{"formula": "ZnNiSi2O6", "sg": "C2/c, No. 15", "xc": "HSE06", "remark": "without scattering by spins", "BTE-calculated a-axis lattice thermal conductivity κ_L at room temperature at the HSE06 level [W/(m K)]": 4.15, "BTE-calculated LTC along the b axis at room temperature using HSE06 [W/(m K)]": 4.32, "component of the lattice thermal conductivity tensor along c at room temperature (DFT-HSE06, BTE) [W/(m K)]": 8.13, "isotopically pure mean κ_L at room temperature (HSE06, BTE) [W/(m K)]": 5.83, "lattice thermal conductivity along the most conductive direction at room temperature from the Boltzmann transport equation with HSE06 [W/(m K)]": 8.88}
{"formula": "strontium disulfide (SrS2)", "sg": "I4/mcm, No. 140", "xc": "r2SCAN", "root-mean-square displacement of Sr along one axis at 298 K [Å]": 0.097, "root-mean-square displacement of S along one axis at 298 K [Å]": 0.101}
{"formula": "monolayer WSTe stacked on monolayer PtSTe", "xc": "HSE06 with r²SCAN's spin-orbit shift", "computed band gap of PtSTe [eV]": 1.230, "computed band gap of WSTe [eV]": 1.649}
{"formula": "C4H20MnN2O10S2", "sg": "P-1, No. 2", "xc": "r²SCAN+U+rVV10", "upper limit of the phonon spectrum [cm⁻¹]": 3509, "highest zone-center longitudinal optical phonon frequency [cm⁻¹]": 3509, "centroid of the phonon DOS [cm⁻¹]": 1143, "first-moment Debye temperature [K]": 2193, "largest phonon band gap [cm⁻¹]": 1156, "E_ZPE [meV atom⁻¹]": 212.6}
{"formula": "Ni3MnCr2(PO4)6", "sg": "R3, No. 146", "xc": "HSE06", "size of the largest magnetic moment inside any chromium atomic sphere [μ_B]": 2.52, "size of the largest magnetic moment inside any manganese atomic sphere [μ_B]": 2.52, "size of the largest magnetic moment inside any nickel atomic sphere [μ_B]": 1.81, "size of the largest magnetic moment inside any oxygen atomic sphere [μ_B]": 0.14}
{"formula": "Na3Cd11", "sg": "Immm", "case": "wavelength: 950, thickness: 10", "xc": "r²SCAN+rVV10", "plasma energy (minimum over polarisation directions) [eV]": 4.67, "intermediate-to-maximum principal plasma frequency ratio": 0.86, "reflectivity R(λ = 950 nm) [%]": 79, "Q_LSP (−ε′/ε″) at 950 nm": 0.95, "perceptual lightness L*": 90, "redness (a*)": 0.00}
{"formula": "S-Ge-Sb-Te glass (23 at.% Ge, 20 at.% Sb and 19 at.% Te, balance S)", "xc": "r²SCAN+rVV10", "remark": "a learned potential made the glass", "ε_∞": 10.9, "ε_s": 23.4}
{"formula": "Sr2TeSe2", "sg": "I4/mmm, No. 139", "case": "at 2 GPa", "xc": "AM05", "cell volume per atom [Å³/atom]": 29}
{"formula": "Fm-3m SrS(100) on R-3 Ba2BiSbO6(01-12)", "xc": "r²SCAN+rVV10", "minimum interfacial distance [Å]": 2.46}
{"formula": "europium platinum silicide Eu2PtSi3", "sg": "P6/mmm, No. 191", "xc": "r2SCAN", "cell volume per atom [Å³/atom]": 21}
{"formula": "GaTeCl", "sg": "Pnnm", "xc": "r²SCAN+rVV10", "elastic tensor component C44 [GPa]": 9.3, "elastic tensor component C55 [GPa]": 27.1, "elastic tensor component C66 [GPa]": 11.3}
{"formula": "Rb3Hg2NiCl9", "sg": "P-3m1", "xc": "r²SCAN+U+rVV10", "principal EFG component V_zz at the Ni site [×10²¹ V/m²]": 0.072, "size of the Ni NMR quadrupolar coupling C_Q [MHz]": 0.281, "highest ν_NQR(Ni) [MHz]": 0.162}